Computed values

crystal, symmetry, theory, optical absorption per unit volume of a small spherical particle in water between 400 and 700 nm [μm²/μm³], optical absorption per unit volume of a small spherical particle in water between 700 and 1350 nm [μm²/μm³]
MgVFe4, "F-43m, cubic", DFT (r2SCAN), 13, 4.3
Ni7Si2Sb, "I4/mmm, tetragonal", DFT (r2SCAN), 21, 5.1
Zr2NiGe2, "C2/m, monoclinic", DFT (r2SCAN), 13, 5.0
MgAu3Al, Pmmm, DFT (r2SCAN), 16, 2.4
Sr6Ge2ON, "Fm-3m, cubic", r2SCAN+rVV10, 6.9, 8.2
CaAl, "Cmcm, orthorhombic", DFT (r2SCAN), 29, 4.4
CaMgCu2, "Pnma, orthorhombic", DFT (r2SCAN), 28, 2.5
Ac2IrTe, R-3m, r2SCAN+rVV10, 11, 6.8